DFT results

We ran MACE-MPA-0 (machine-learned potential) on B4 ZnO (under biaxial strain of +1.2% in the (10-10) plane) and found that its lowest optical phonon at the zone centre (negative if imaginary) is 92.77 cm⁻¹.
We ran r2SCAN+rVV10 on monoclinic TlSb (C2/m) and found that its mean Bader basin volume (Tl) is 30.1 Å³ and its mean Bader basin volume (Sb) is 32.9 Å³.
When tetragonal La2CuZn4Al3 (P-4m2) is calculated with r²SCAN, the states at the Fermi level is 0.46 per eV per atom.
When Al on Mg's site in MgCd3Se4 (P-43m) (in the growth that favours it most) is calculated with r2SCAN+rVV10 with HSE06 band edges, the formation energy with Fermi level at valence band top (charge +1) is -1.62 eV and the formation energy with Fermi level at valence band top (charge 0) is 0.39 eV.
We ran r2SCAN+rVV10 on cubic CaY6Te8 (Fm-3m) and found that its mean Bader charge (Ca) is 1.42 e, its mean Bader charge (Y) is 1.71 e and its mean Bader charge (Te) is -1.46 e.
When DyPS4 (I41/acd) is calculated with r2SCAN with HSE06 band edges (remark: only lower bounds), the p type limit above valence band is 0.18 eV.
When a native carbon interstitial in 24R-SiC is calculated with r2SCAN with HSE06 band edges, the transition level above valence band (+2/+1) is 0.99 eV and the transition level below conduction band (+2/+1) is 1.62 eV.
When the (100) surface of CuCo2S4 (Fd-3m) (ending in half a plane of Cu over 2 S) is calculated with r²SCAN, the outer atoms move out from slab middle (Cu) is -0.58 Å.